* RhSb3S8 [R-3m]: PBEsol+DMFT electronic heat capacity coefficient γ 13.02 mJ/(mol K²)
* LaYIrZn [F-43m]: DFT (r2SCAN) energy above hull 107 meV/atom, cohesive energy 4.72 eV/atom, states at Fermi level 0.49 per eV per atom, unenhanced Sommerfeld coefficient 4.64 mJ/(mol K²), density 8.88 g/cm³, formation energy with spin-orbit coupling -0.549 eV/atom
* NaAc2PtO6 [P21/c]: DFT (r2SCAN) energy above hull 0.0 meV/atom, cohesive energy 5.49 eV/atom, states at Fermi level 0.41 per eV per atom, unenhanced Sommerfeld coefficient 9.8 mJ/(mol K²), density 9.10 g/cm³, formation energy with spin-orbit coupling -2.415 eV/atom
* YCoRuP2 [I-4m2]: DFT (r2SCAN) energy above hull 62 meV/atom, cohesive energy 5.40 eV/atom, states at Fermi level 0.41 per eV per atom, unenhanced Sommerfeld coefficient 4.90 mJ/(mol K²), density 7.11 g/cm³